1. PdCu₃(100) (Pm3̄m) grown on BiGaO₃(001) (Pcca): r2SCAN+rVV10 minimum distance across the interface d_min 1.98 Å, interfacial dipole 0.35 eV
2. Sr₂YBiO₆ in P2₁/c, #14, evaluated at temperature T = 600 K: r²SCAN phonon frequency below which 50% of the heat is carried for a grain size of 100 nm 62 cm⁻¹, phonon frequency below which 90% of the heat is carried for a grain size of 100 nm 195 cm⁻¹
3. CsS₃ in P1̄, #2: r²SCAN shear modulus 7 GPa, E-modulus 17 GPa
4. TaW₂Si₆ in C222, #21: r²SCAN E_form -0.31 eV atom⁻¹
5. LuCuGa in P63/mmc: GGA-PBEsol lowest zone-center optical phonon frequency (negative if imaginary) 65.36 cm⁻¹
6. Na2Cd3Cl8 in C2/m: r2SCAN+rVV10 shifted to the HSE06 gap n_∞ 1.74, electronic dielectric constant 3.01, real part of the complex refractive index at 589 nm 1.76, long-wavelength refractive-index anisotropy 0.008, birefringence at a wavelength of 589 nm 0.008, ν_d 39
7. LiSrSeBr in R-3m: r2SCAN+rVV10 V/N 27.8 Å³/atom
8. SrGa2Si2O8 in P21/c, Al on Si's site, site 4e at 0.06 0.08 0.74, in the growth that favours it most: r2SCAN with HSE06 band edges (remark: further charges may be stable) formation energy with the Fermi level at midgap 0.94 eV
9. VFe₆Al in P4/mmm, #123: r²SCAN elastic constant C11 294 GPa, elastic constant C12 27.6 GPa, elastic constant C13 130 GPa, elastic constant C33 239 GPa, elastic constant C44 119 GPa, elastic constant C66 42.3 GPa
10. SiO₂ in C2/m, #12: GW (G₀W₀@r2SCAN) theoretical band-gap energy 9.06 eV; vs observed: SiO2 (hexagonal, P3121): band gap = 8.9 eV (direct)
11. LaPdAl₄Ge₂ in R3̄m, #166: r²SCAN reflectance trough wavelength 390 nm, reflectance at the dip minimum 42 %
12. copper gallium telluride (110) (I4̄2d)/cadmium tin arsenide (110) (I4̄2d): r2SCAN+rVV10 with HSE06 band edges (remark: not checked against measurements) valence-band edge of CuGaTe₂ above that of CdSnAs₂ 0.10 eV, conduction-band edge of CuGaTe₂ above that of CdSnAs₂ 1.11 eV
13. HfPtAl₂ in Cmcm, #63: r²SCAN L* 79, CIELAB a* 0.00, CIELAB b* 2, chroma C* 2
14. Mg2V2O7 in P-1, -1.5% biaxial strain in the (001) plane: HSE (remark: doubtful) harmonic average of the effective mass of holes over crystal directions 3.192 m₀
15. Al₂P₂Se₆ in R3, #146: r2SCAN+rVV10 shifted to the HSE06 gap theoretical absorption threshold measured from the band-gap energy 0.58 eV, photon energy hν at the 10 per micron onset of direct absorption 2.25 eV, linear absorption coefficient (direct transitions, 589 nm) 5.7 per μm, theoretical maximum power conversion efficiency of a 0.5 μm thick solar cell from direct absorption 16.6 %
16. LiSeS₇ in Cm, #8: r2SCAN+D3(BJ) E_form -0.22 eV atom⁻¹
17. NbRh6Ir2 in C2/m: r²SCAN E_form -0.23 eV atom⁻¹
18. InSn₃ in P6₃/mmc, #194, (0001) facet, thickness t = 5.5 Å: HSE (remark: doubtful: it includes the strain energy of another functional's geometry) surface energy σ 0.25 J/m^2
19. Y₁₂Fe₃In₂ in I4/mmm, #139: r²SCAN density of states at the Fermi level 0.44 per eV per atom
20. 3R-LiTiS₂ in R3̄m, #166, (101̄1) facet: r²SCAN surface energy σ 0.61 J/m^2
21. SrPd₄SbAs₂ in P4/mmm, #123: r²SCAN spectral width of the hyperbolic regime 0.00 eV, average imaginary part of the interband relative permittivity (800–2500 nm) 24
22. Zr₃AlC₂ MAX phase, dilute Si dopant: r²SCAN (remark: it replaces Al; with a chemical potential of -0.73 eV for the replaced atom) dissolution energy from the elemental solute -1.10 eV
23. ErMn₁₂ in I4̄m2, #119: r²SCAN largest local spin moment inside an atomic sphere, neglecting 4f moments 3.78 Bohr magnetons, total energy of the lowest non-AM ordering minus that of the lowest AM ordering -21 meV per magnetic atom
24. NaGeO(AsO₄) in C2/c, #15: r2SCAN shifted to the HSE06 gap n_∞ 1.79, electronic dielectric constant 3.20, real part of the complex refractive index at 589 nm 1.81, long-wavelength refractive-index anisotropy 0.048, birefringence at a wavelength of 589 nm 0.051, ν_d 45
25. SrCaNi₂H₆ in Fm3̄m, #225: GGA-PBEsol room-temperature resistivity 3.3 micro-ohm cm
26. YPdPt₂Si₂ in P3̄m1, #164: r²SCAN spectral width of the hyperbolic regime 0.35 eV, average imaginary part of the interband relative permittivity (800–2500 nm) 28
27. V₂MoRh₉ in R3m, #160: r²SCAN shortest V–Rh distance 2.59 Å, shortest Mo–Rh distance 2.64 Å, distance between nearest rhodium atoms 2.65 Å
28. Ca₂Pb in Pnma, #62: r²SCAN number of electrons in occupied 6s states per Pb atom 1.8, Pb 6s-band center vs. VBM (occupied states) -8.44 eV, number of electrons in occupied 6p states per Pb atom 4.5, Pb 6p-band center vs. VBM (occupied states) -1.51 eV
29. V₂GaC in P6₃/mmc, #194, yttrium substituting for vanadium, 25% Y-doped: HSE (remark: doubtful: the average over energy may be far from the value at the Fermi level itself, and can even change the other way) density of states within about 0.4 eV of the Fermi energy 0.395 states/eV per atom
30. NaLiCdSnTe₄ in I4̄, #82: GGA-PBEsol E_form -0.49 eV atom⁻¹
31. Nd2Zr2O7 in Fd-3m: HSE (remark: 4f levels left out) theoretical minimum direct band gap 5.17 eV
32. Ti₄SnC₃ in P6₃/mmc, #194: r²SCAN r2SCAN electron-phonon resistivity at 300 K in the lowest-resistivity direction 18.19 micro-ohm cm, maximum-to-minimum directional resistivity ratio from the r²SCAN functional 1.75, ρ_ph(77 K) from Ziman's formula with r2SCAN 1.42 micro-ohm cm, phonon-limited (1/ρ)(dρ/dT) at T = 300 K from r2SCAN 0.468 % per K, Drude mean free time of electrons at 300 K from the r2SCAN functional 18.7 fs, Drude plasma frequency calculated with r2SCAN 3.51 eV